First-principles data

formula	symmetry	functional	result
TiGaTl2Cl6	P-1	r²SCAN+U+rVV10	effective mass of holes in a direction inclined at 9° to [110] 2.2 mₑ; effective mass of holes in a direction inclined at 10° to [1−10] 4.4 mₑ; effective hole mass along a direction tilted 4° from the normal to the a–b plane 18 mₑ
NaHgCl3	Pnma	r²SCAN+rVV10	a-axis hole mass mh,a 1.4 mₑ; hole mass along the b-axis 3.7 mₑ; hole mass parallel to the c-axis 16 mₑ
CrSrKBr6	P-31c	r²SCAN+U+rVV10	m* of holes parallel to the (001) plane 21 mₑ; hole mass parallel to the c-axis 3.6 mₑ
CeWO5	C2/c	r2SCAN	hole effective mass perpendicular to the bc plane 1.4 mₑ; hole mass along the b-axis 3.1 mₑ; hole mass parallel to the c-axis 3.9 mₑ
ordered CsGa0.5Al0.5Se2	C2	r²SCAN+rVV10	effective hole mass along a direction tilted 7° from the normal to the a–b plane 1.2 mₑ; effective mass of holes at 7° to the a-axis 1.3 mₑ; hole mass along the b-axis 22 mₑ
SnCrNa2Br6	P1	r²SCAN+U+rVV10	effective mass of holes at 13° to the b-axis 2.2 mₑ; effective mass of holes at 14° to the a-axis 2.8 mₑ
C16H20ClNO2	P-1	r²SCAN+rVV10	effective mass of holes at 2° to the a-axis 4.7 mₑ; effective hole mass along a direction tilted 19° from the normal to the a–b plane 38 mₑ
Ba3(UO2)2(As2O7)(AsO4)2	C2/c	r2SCAN	effective mass of holes in a direction inclined at 10° to [10−1] 9.4 mₑ; hole mass along the b-axis 36 mₑ; effective mass of holes in a direction inclined at 26° to [101] 41 mₑ
TlSb3S5	P21/c	r²SCAN+rVV10	effective mass of holes in a direction inclined at 15° to [101] 1.2 mₑ; hole mass along the b-axis 1.8 mₑ; effective mass of holes in a direction inclined at 2° to [10−1] 2.3 mₑ
Fe3BaTl2F12	C2/m	r²SCAN+U	effective hole mass along a direction tilted 21° from the normal to the a–b plane 12 mₑ; hole mass along the b-axis 38 mₑ
Tb3O8Se2Cl	Pnma	r2SCAN	a-axis hole mass mh,a 0.88 mₑ; hole mass along the b-axis 33 mₑ
Cu15Ta3Nb2S20	P-42m	r2SCAN	m* of holes parallel to the (001) plane 0.98 mₑ; hole mass parallel to the c-axis 1.1 mₑ
GaLiK2As2	Cmce	r2SCAN	hole mass parallel to the c-axis 0.45 mₑ; a-axis hole mass mh,a 0.59 mₑ; hole mass along the b-axis 23 mₑ
PdSrO3	Cmcm	r2SCAN	hole mass parallel to the c-axis 1.1 mₑ; a-axis hole mass mh,a 3.2 mₑ
Sr2CaUO6	P21/c	r2SCAN	hole mass along the b-axis 2.6 mₑ; effective mass of holes in a direction inclined at 13° to [10−1] 2.9 mₑ; effective mass of holes in a direction inclined at 22° to [101] 4.8 mₑ
TaCu3S4	Pmn21	r2SCAN	hole mass along the b-axis 0.68 mₑ; a-axis hole mass mh,a 1.2 mₑ; hole mass parallel to the c-axis 1.2 mₑ
Ti3W(PO4)6	R3	r2SCAN	m* of holes parallel to the (001) plane 20 mₑ; hole mass parallel to the c-axis 12 mₑ
C12H20O5	C2	r²SCAN+rVV10	a-axis hole mass mh,a 1.9 mₑ; hole mass along the b-axis 15 mₑ; mh* (⊥ ab plane) 45 mₑ
BiIn2SbO8	Cmmm	r2SCAN	a-axis hole mass mh,a 1.4 mₑ; hole mass parallel to the c-axis 2.3 mₑ; hole mass along the b-axis 2.3 mₑ
CuCeBr6	C2/m	r²SCAN+rVV10	effective mass of holes in a direction inclined at 3° to [10−1] 2.1 mₑ; effective mass of holes in a direction inclined at 4° to [101] 32 mₑ; hole mass along the b-axis 39 mₑ
Na4Y3TiS8	R-3m	r2SCAN	m* of holes parallel to the (001) plane 4.2 mₑ
C12H6MnN2O4	C2/c	r²SCAN+rVV10	effective mass of holes in a direction inclined at 5° to [10−1] 16 mₑ; hole mass along the b-axis 19 mₑ
PuTl5Te4	C2/m	r²SCAN+rVV10	hole mass parallel to the c-axis 2.0 mₑ; hole mass along the b-axis 3.4 mₑ; hole effective mass perpendicular to the bc plane 3.5 mₑ
PaSmGe2O8	I-4m2	r2SCAN	m* of holes parallel to the (001) plane 1.0 mₑ; hole mass parallel to the c-axis 11 mₑ